Crystal	Space group	System	Theory	Result
NiRuIrPt	P4mm	-	r²SCAN	unscreened Drude plasma frequency ħω_p 6.35 eV; minimum unscreened ħω_p over polarizations 5.26 eV; Q_LSP (−ε′/ε″) at 633 nm 0.76; solar absorptance of an opaque sample 22 %; luminous transmittance of a 10 nm thick film 10 %; width of the hyperbolic frequency range 0.00 eV
Sr3CaO4	P-43m	-	MACE-MPA-0 (machine-learned potential)	bulk modulus K 62 GPa
monoclinic LaTaO4	P21/c	Cd substituting for Ta, 1 in 4	r²SCAN	theoretical HOMO-LUMO gap 0.203 eV
Ir2Rh4Al3Ga3	Pmmm	-	LDA	density of electronic states g(E) within roughly 0.4 eV on either side of the Fermi level 0.384 states/eV per atom